- Ag3PO3 (R3c): MACE-MPA-0 (machine-learned potential) bulk modulus B_0 72 GPa
- Zr6CrIn2 (P-62m): DFT (r2SCAN) largest magnetic moment from the spin density integrated over an atomic sphere 2.76 μ_B
- Cu3Al (P63/mmc): DFT (r2SCAN) intrinsic resistivity at 300 K 4.3 micro-ohm cm
- W6SiAs (Pm-3): DFT (r2SCAN) electron-phonon coupling constant λ 0.785, electronic MFP λ_e (T = 300 K) 3.949 nm